[r²SCAN+SOC] Mg2TaCu [I4/mmm]: unit-cell volume (Z = 4) = 274.5 Å³
[PBEsol] trigonal Cd1 Hg1 Te2 [P3m1]: unit-cell volume = 136.9 Å³, number of formula units Z = 1
[r²SCAN] monoclinic As1 Hf4 Sb3 Ta8 [Cm]: unit-cell volume = 621.4 Å³, number of atoms in the cell = 32
[r²SCAN+rVV10] tetragonal La5 Ru1 Te4 [I4/m]: unit-cell volume (Z = 2) = 658.8 Å³
[rVV10] orthorhombic Se (selenium) [Cmme]: unit-cell volume = 240.0 Å³, number of atoms in the cell = 8
[r²SCAN] orthorhombic Pt2 W1 [Immm]: unit-cell volume = 91.34 Å³, number of formula units Z = 2
[r²SCAN+rVV10] chalcopyrite zinc silicon arsenide: unit-cell volume (16 atoms) = 339.8 Å³
[HSE12s] rhombohedral Cd5 S1 Se5 Zn1 [R3]: unit-cell volume (hexagonal axes) = 982.8 Å³, number of formula units Z = 3